Sc3Fe2RuSi3 (Amm2) (-1.2% biaxial strain in the (001) plane) was studied in DFT (PBEsol), where its distance from Sc to its farthest first-shell neighbor equals 2.935 Å and its strain perpendicular to the (001) plane equals 0.927 %.
Within r2SCAN meta-GGA, Y5AlSe4 (I4/m) is found to have a N(E_F) of 0.31 per eV per atom.